Calculated properties

r2SCAN with HSE06 band edges predicts that S vacancy in MgHgS2 [P3m1] (site 1a at 0 0 0.63) has a transition level ε(2+/0) measured from the VBM of 0.84 eV and a transition level ε(2+/0) measured down from the CBM of 0.88 eV. r2SCAN with HSE06 band edges gives a sulfur dopant on an oxygen site (S_O) in hexagonal Sc2(SeO3)3 [P63/m] (12i site at (0.17, 0.75, 0.58)) (remark: further charges may be stable) a transition level ε(2+/0) measured from the VBM of 1.58 eV, a transition level ε(2+/0) measured down from the CBM of 4.13 eV, a transition level ε(0/2-) measured from the VBM of 4.21 eV and a transition level ε(0/2-) measured down from the CBM of 1.50 eV.